Computed values

We ran optB88-vdW on SnTiTe<sub>4</sub> (P2/m, No. 10) (at 1.5 GPa) and found that its minimum optical phonon frequency ω<sub>min</sub> at the Γ point (imaginary modes negative) is 48.67 cm-1.
We ran vdW-DF-C09 on LaRhAu2 (I4/mmm) and found that its minimum optical phonon frequency ω<sub>min</sub> at the Γ point (imaginary modes negative) is 83.61 cm-1.
When Rb<sub>2</sub>ZnF<sub>2</sub>I<sub>2</sub> (I4/mmm, No. 139) is calculated with SevenNet-0 (machine-learned potential), the minimum optical phonon frequency ω<sub>min</sub> at the Γ point (imaginary modes negative) is -187.8 cm-1.
When SrLiSb (P-6m2, No. 187) (on the lattice of SrLiBi) is calculated with optB88-vdW, the minimum optical phonon frequency ω<sub>min</sub> at the Γ point (imaginary modes negative) is 71.34 cm-1.